First-principles data

Ru₄OsCrTa₆ in Immm, no. 71, at 6 GPa
functional: r2SCAN
maximum first-shell bond length around ruthenium: 3.184 Å
ΔV/V: -2.106 %